Computed values

crystal  space group  theory  remark  calculated E_gap [eV]
K2Pd2USe4  C2/m  hybrid DFT (HSE06)  -  0.00
Ni1 O4 S1  Pnma, no. 62  hybrid DFT (HSE06)  -  5.17
Mg1 Mn1 N1 Pt2  P4/mmm, no. 123  LAK  not the ground state  0.00
Ba1 In1 Ni1  P63/mmc, no. 194  DFT (PBEsol)  -  0.00
Cl8 Na1 Sc1 Sn2  P2/m, no. 10  hybrid DFT (HSE06)  -  3.51
Co3SnO8  P63mc  hybrid DFT (HSE06)  -  2.54
Y3Ni2Sn4  C2/m  DFT (r2SCAN)  -  0.00
ordered Mg0.5Hg0.5O  R-3m, no. 166  GW (G0W0@r2SCAN)  -  3.59